1. CaPbSn2S4 in Imma: MACE-MPA-0 (machine-learned potential) volume of the conventional unit cell 820.1 Å³, number of formula units Z 4, volume per atom 25.63 Å³